Computed values

With TPSS, we obtain for WSe₃ [#221] a unit cell volume (4 atoms) of 120.0 Å³. Calculations on Ir3Ge7-type Mo₃Sb₇ with vdW-DF3-opt2 yield a unit cell volume of 890.0 Å³ and a number of formula units Z of 4.